With r²SCAN+U, we obtain for dysprosium cobaltate (#62) (temperature: 600 K) a Λ_median of heat-carrying phonons of 32 nm, a median heat-carrier speed of 3.1 km/s and a median τph (heat carriers) of 7.8 ps.
With r²SCAN, we obtain for Ca3IrN3 (#63) (temperature: 600 K) a Λ_median of heat-carrying phonons of 17 nm, a median heat-carrier speed of 2.8 km/s and a median τph (heat carriers) of 5.1 ps.
Calculations on tin(II) selenide (#87) (temperature: 300 K) with r²SCAN+rVV10 yield a Λ_median of heat-carrying phonons of 17 nm, a median heat-carrier speed of 1.7 km/s and a median τph (heat carriers) of 9.0 ps.
Calculations on MoO(PO4) (Cc) (at 300 K) with r²SCAN+U yield a Λ_median of heat-carrying phonons of 33 nm, a median heat-carrier speed of 3.1 km/s and a median τph (heat carriers) of 9.2 ps.
Calculations on SrGaAlTe4 (#125) (temperature: 300 K) with r²SCAN+rVV10 yield a Λ_median of heat-carrying phonons of 36 nm, a median heat-carrier speed of 1.8 km/s and a median τph (heat carriers) of 18 ps.
Calculations on Pt2Al3 (#164) (temperature: 600 K) with r²SCAN yield a Λ_median of heat-carrying phonons of 35 nm, a median heat-carrier speed of 2.7 km/s and a median τph (heat carriers) of 10 ps.
With r²SCAN, we obtain for ordered Ga0.875Al0.125As (#216) (temperature: 600 K) a Λ_median of heat-carrying phonons of 140 nm, a median heat-carrier speed of 2.6 km/s and a median τph (heat carriers) of 46 ps.
Calculations on NaCl-type holmium(III) nitride (temperature: 600 K) with r²SCAN yield a Λ_median of heat-carrying phonons of 11 nm, a median heat-carrier speed of 2.9 km/s and a median τph (heat carriers) of 4.4 ps.